Calculated properties

copper magnesium tin selenide (Cu2MgSnSe4) (space group I-4) / r²SCAN / vibrational contribution to the entropy at 50 K 44.8 J/(mol K) / vibrational contribution to the entropy at 100 K 116.8 J/(mol K) / vibrational contribution to the entropy at 200 K 227.2 J/(mol K) / vibrational contribution to the entropy at 298 K 300.8 J/(mol K) / vibrational contribution to the entropy at 600 K 436.8 J/(mol K) / vibrational contribution to the entropy at 1000 K 537.6 J/(mol K)
calcium pyroniobate (Ca2Nb2O7) (space group P-1) / r²SCAN / vibrational contribution to the entropy at 50 K 15 J/(mol K) / vibrational contribution to the entropy at 100 K 60 J/(mol K) / vibrational contribution to the entropy at 200 K 155 J/(mol K) / vibrational contribution to the entropy at 298 K 232 J/(mol K) / vibrational contribution to the entropy at 600 K 396 J/(mol K) / vibrational contribution to the entropy at 1000 K 529 J/(mol K); vs experimental value: Ca2Nb2O7 (phase not stated): standard entropy = 212.4 J/(mol K) (298.15 K, low-temperature heat capacity)
perovskite gadolinium chromite (GdCrO3) / r²SCAN+U / vibrational contribution to the entropy at 50 K 5.5 J/(mol K) / vibrational contribution to the entropy at 100 K 21.5 J/(mol K) / vibrational contribution to the entropy at 200 K 59.5 J/(mol K) / vibrational contribution to the entropy at 298 K 94.0 J/(mol K) / vibrational contribution to the entropy at 600 K 169.0 J/(mol K) / vibrational contribution to the entropy at 1000 K 230.0 J/(mol K)
CaH2O12P4 (space group P2_1/c) / r²SCAN / vibrational contribution to the entropy at 50 K 27 J/(mol K) / vibrational contribution to the entropy at 100 K 82 J/(mol K) / vibrational contribution to the entropy at 200 K 192 J/(mol K) / vibrational contribution to the entropy at 298 K 287 J/(mol K) / vibrational contribution to the entropy at 600 K 517 J/(mol K) / vibrational contribution to the entropy at 1000 K 726 J/(mol K)
CuDyPbSe3 (space group Pnma) / r²SCAN / vibrational contribution to the entropy at 50 K 51.0 J/(mol K) / vibrational contribution to the entropy at 100 K 119.4 J/(mol K) / vibrational contribution to the entropy at 200 K 210.6 J/(mol K) / vibrational contribution to the entropy at 298 K 267.6 J/(mol K) / vibrational contribution to the entropy at 600 K 370.8 J/(mol K) / vibrational contribution to the entropy at 1000 K 447.0 J/(mol K)
CoCrSe2 (space group Pmm2) / r²SCAN+rVV10 / vibrational contribution to the entropy at 50 K 15.6 J/(mol K) / vibrational contribution to the entropy at 100 K 46.0 J/(mol K) / vibrational contribution to the entropy at 200 K 97.6 J/(mol K) / vibrational contribution to the entropy at 298 K 133.2 J/(mol K) / vibrational contribution to the entropy at 600 K 200.4 J/(mol K) / vibrational contribution to the entropy at 1000 K 250.8 J/(mol K)
Ge2Pd2Sr (space group I4/mmm) / r²SCAN / vibrational contribution to the entropy at 50 K 30.5 J/(mol K) / vibrational contribution to the entropy at 100 K 82.0 J/(mol K) / vibrational contribution to the entropy at 200 K 156.0 J/(mol K) / vibrational contribution to the entropy at 298 K 203.0 J/(mol K) / vibrational contribution to the entropy at 600 K 288.5 J/(mol K) / vibrational contribution to the entropy at 1000 K 352.0 J/(mol K)
AgInSnTe4 (space group I-4) / r²SCAN+rVV10 / vibrational contribution to the entropy at 50 K 72.1 J/(mol K) / vibrational contribution to the entropy at 100 K 154.7 J/(mol K) / vibrational contribution to the entropy at 200 K 262.5 J/(mol K) / vibrational contribution to the entropy at 298 K 329.0 J/(mol K) / vibrational contribution to the entropy at 600 K 449.4 J/(mol K) / vibrational contribution to the entropy at 1000 K 538.3 J/(mol K)
LuRe2 (space group P6_3/mmc) / r²SCAN / vibrational contribution to the entropy at 50 K 12.3 J/(mol K) / vibrational contribution to the entropy at 100 K 42.0 J/(mol K) / vibrational contribution to the entropy at 200 K 86.1 J/(mol K) / vibrational contribution to the entropy at 298 K 114.6 J/(mol K) / vibrational contribution to the entropy at 600 K 165.9 J/(mol K) / vibrational contribution to the entropy at 1000 K 204.0 J/(mol K)
KGeH (space group P21/m) / r²SCAN+rVV10 / vibrational contribution to the entropy at 50 K 12.6 J/(mol K) / vibrational contribution to the entropy at 100 K 34.5 J/(mol K) / vibrational contribution to the entropy at 200 K 65.1 J/(mol K) / vibrational contribution to the entropy at 298 K 86.1 J/(mol K) / vibrational contribution to the entropy at 600 K 128.4 J/(mol K) / vibrational contribution to the entropy at 1000 K 162.9 J/(mol K)
Fe8N (space group I4/mmm) / r²SCAN / vibrational contribution to the entropy at 50 K 8.1 J/(mol K) / vibrational contribution to the entropy at 100 K 47.7 J/(mol K) / vibrational contribution to the entropy at 200 K 141.3 J/(mol K) / vibrational contribution to the entropy at 298 K 214.2 J/(mol K) / vibrational contribution to the entropy at 600 K 359.1 J/(mol K) / vibrational contribution to the entropy at 1000 K 470.7 J/(mol K)
lanthanum stannate pyrochlore (La2Sn2O7) / r²SCAN / vibrational contribution to the entropy at 50 K 15 J/(mol K) / vibrational contribution to the entropy at 100 K 58 J/(mol K) / vibrational contribution to the entropy at 200 K 152 J/(mol K) / vibrational contribution to the entropy at 298 K 232 J/(mol K) / vibrational contribution to the entropy at 600 K 400 J/(mol K) / vibrational contribution to the entropy at 1000 K 536 J/(mol K)
wurtz-kesterite Li2S4SnZn / r²SCAN / vibrational contribution to the entropy at 50 K 23.2 J/(mol K) / vibrational contribution to the entropy at 100 K 68.0 J/(mol K) / vibrational contribution to the entropy at 200 K 152.8 J/(mol K) / vibrational contribution to the entropy at 298 K 218.4 J/(mol K) / vibrational contribution to the entropy at 600 K 348.8 J/(mol K) / vibrational contribution to the entropy at 1000 K 448.8 J/(mol K)
Ca3GeO (space group Pnma) / r²SCAN / vibrational contribution to the entropy at 50 K 13.0 J/(mol K) / vibrational contribution to the entropy at 100 K 46.5 J/(mol K) / vibrational contribution to the entropy at 200 K 106.5 J/(mol K) / vibrational contribution to the entropy at 298 K 149.5 J/(mol K) / vibrational contribution to the entropy at 600 K 232.5 J/(mol K) / vibrational contribution to the entropy at 1000 K 295.0 J/(mol K)
C3Ca3IrN3 (space group P6_3/m) / r²SCAN / vibrational contribution to the entropy at 50 K 22 J/(mol K) / vibrational contribution to the entropy at 100 K 69 J/(mol K) / vibrational contribution to the entropy at 200 K 155 J/(mol K) / vibrational contribution to the entropy at 298 K 223 J/(mol K) / vibrational contribution to the entropy at 600 K 365 J/(mol K) / vibrational contribution to the entropy at 1000 K 481 J/(mol K)
AgCuHgSnTe4 (space group I-4) / r²SCAN+rVV10 / vibrational contribution to the entropy at 50 K 85.6 J/(mol K) / vibrational contribution to the entropy at 100 K 179.2 J/(mol K) / vibrational contribution to the entropy at 200 K 302.4 J/(mol K) / vibrational contribution to the entropy at 298 K 378.4 J/(mol K) / vibrational contribution to the entropy at 600 K 516.0 J/(mol K) / vibrational contribution to the entropy at 1000 K 617.6 J/(mol K)
BaCaMg2Si2 (space group P-3m1) / r²SCAN / vibrational contribution to the entropy at 50 K 22.2 J/(mol K) / vibrational contribution to the entropy at 100 K 67.2 J/(mol K) / vibrational contribution to the entropy at 200 K 144.0 J/(mol K) / vibrational contribution to the entropy at 298 K 197.4 J/(mol K) / vibrational contribution to the entropy at 600 K 298.2 J/(mol K) / vibrational contribution to the entropy at 1000 K 373.8 J/(mol K)
TbCuB5O10 (space group Ibam) / r²SCAN / vibrational contribution to the entropy at 50 K 14 J/(mol K) / vibrational contribution to the entropy at 100 K 54 J/(mol K) / vibrational contribution to the entropy at 200 K 146 J/(mol K) / vibrational contribution to the entropy at 298 K 230 J/(mol K) / vibrational contribution to the entropy at 600 K 435 J/(mol K) / vibrational contribution to the entropy at 1000 K 624 J/(mol K)
monoclinic yttrium oxytungstate (Y2WO6) / r²SCAN / vibrational contribution to the entropy at 50 K 9.0 J/(mol K) / vibrational contribution to the entropy at 100 K 38.7 J/(mol K) / vibrational contribution to the entropy at 200 K 108.0 J/(mol K) / vibrational contribution to the entropy at 298 K 169.2 J/(mol K) / vibrational contribution to the entropy at 600 K 303.3 J/(mol K) / vibrational contribution to the entropy at 1000 K 412.2 J/(mol K); vs experimental value: standard entropy = 155 J/(mol K)
SScSe (space group P-1) / r²SCAN / vibrational contribution to the entropy at 50 K 9.3 J/(mol K) / vibrational contribution to the entropy at 100 K 30.6 J/(mol K) / vibrational contribution to the entropy at 200 K 68.1 J/(mol K) / vibrational contribution to the entropy at 298 K 94.5 J/(mol K) / vibrational contribution to the entropy at 600 K 144.6 J/(mol K) / vibrational contribution to the entropy at 1000 K 182.4 J/(mol K)
Ba2CoInO5 (space group P2_1) / r²SCAN+U / vibrational contribution to the entropy at 50 K 24.3 J/(mol K) / vibrational contribution to the entropy at 100 K 73.8 J/(mol K) / vibrational contribution to the entropy at 200 K 165.6 J/(mol K) / vibrational contribution to the entropy at 298 K 236.7 J/(mol K) / vibrational contribution to the entropy at 600 K 379.8 J/(mol K) / vibrational contribution to the entropy at 1000 K 491.4 J/(mol K)
ordered AuGaSe1.5S0.5 (space group C2) / r²SCAN / vibrational contribution to the entropy at 50 K 33.2 J/(mol K) / vibrational contribution to the entropy at 100 K 70.8 J/(mol K) / vibrational contribution to the entropy at 200 K 125.6 J/(mol K) / vibrational contribution to the entropy at 298 K 162.0 J/(mol K) / vibrational contribution to the entropy at 600 K 229.6 J/(mol K) / vibrational contribution to the entropy at 1000 K 280.0 J/(mol K)
KO8S2V (space group R-3) / r²SCAN+U / vibrational contribution to the entropy at 50 K 20 J/(mol K) / vibrational contribution to the entropy at 100 K 65 J/(mol K) / vibrational contribution to the entropy at 200 K 149 J/(mol K) / vibrational contribution to the entropy at 298 K 218 J/(mol K) / vibrational contribution to the entropy at 600 K 378 J/(mol K) / vibrational contribution to the entropy at 1000 K 517 J/(mol K)
AuSnY (space group P6_3mc) / r²SCAN / vibrational contribution to the entropy at 50 K 20.1 J/(mol K) / vibrational contribution to the entropy at 100 K 53.1 J/(mol K) / vibrational contribution to the entropy at 200 K 98.4 J/(mol K) / vibrational contribution to the entropy at 298 K 126.9 J/(mol K) / vibrational contribution to the entropy at 600 K 178.5 J/(mol K) / vibrational contribution to the entropy at 1000 K 216.6 J/(mol K)